At the PET-OMAD level, niobium monoxide (Pm-3m) shows an isochoric thermal pressure coefficient γ$_V$ (ML potential, 300 K) of 3.86 MPa/K. According to PET-OMat, Dy$_2$Si$_2$As (P6$_3$/mmc) has an isochoric thermal pressure coefficient γ$_V$ (ML potential, 300 K) of 3.28 MPa/K.